1. KSn3As3 (space group Pnma), temperature: 300, mass of: K, mass: 85.5: Boltzmann equation in r2SCAN+rVV10, with K's mass set to 85.5 average lattice thermal conductivity at room temperature (BTE, r2SCAN) with the atomic mass of one element changed 1.31 W/(m K), largest eigenvalue of κ_lat (r2SCAN, phonon BTE, T = 300 K, one element's mass altered) 2.86 W/(m K), lattice thermal conductivity along the least conductive direction at room temperature (BTE, r2SCAN, one element's atomic mass modified) 0.36 W/(m K), κ_lat anisotropy ratio (max/min) at room temperature from the r2SCAN phonon BTE with mass substitution on a single element 7.98, isotopically pure average lattice thermal conductivity at room temperature (r2SCAN, BTE, one element's mass changed) 1.34 W/(m K), mean phonon Γ/ω at room temperature (r2SCAN BTE, atomic mass of one species altered) 1.32 %
2. barium polonide (space group #225), temperature: 300, mass of: Po, mass: 90.0: Boltzmann equation in r2SCAN, with Po's mass set to 90 average lattice thermal conductivity at room temperature (BTE, r2SCAN) with the atomic mass of one element changed 6.64 W/(m K), largest eigenvalue of κ_lat (r2SCAN, phonon BTE, T = 300 K, one element's mass altered) 6.64 W/(m K), lattice thermal conductivity along the least conductive direction at room temperature (BTE, r2SCAN, one element's atomic mass modified) 6.64 W/(m K), κ_lat anisotropy ratio (max/min) at room temperature from the r2SCAN phonon BTE with mass substitution on a single element 1.00, isotopically pure average lattice thermal conductivity at room temperature (r2SCAN, BTE, one element's mass changed) 6.68 W/(m K), mean phonon Γ/ω at room temperature (r2SCAN BTE, atomic mass of one species altered) 1.06 %